compound; space group; theory; result
Sr3SiP4; Pnma; r²SCAN; "rms displacement of Sr along the a axis at 298 K 0.102 angstrom; u_rms(Sr) along b at 298 K 0.094 angstrom; √⟨u_c²⟩ of Sr at 298 K 0.109 angstrom; rms displacement of Si along the a axis at 298 K 0.086 angstrom; u_rms(Si) along b at 298 K 0.090 angstrom; √⟨u_c²⟩ of Si at 298 K 0.087 angstrom"
Al5Mn2V; I4/mmm; r²SCAN; "Mn–Al nearest-neighbor distance 2.58 angstrom; V–Al nearest-neighbor distance 2.72 angstrom"